DFT results

PET-OMat-S (machine-learned potential) run on orthorhombic Au4PbSnP4 (space group Amm2, #38) finished: unit cell volume = 427.5 Å³, number of atoms in the cell = 20
hybrid DFT (HSE06) run on Sr3CaGe2S8 (space group C2) finished: unit cell volume (28 atoms) = 761.4 Å³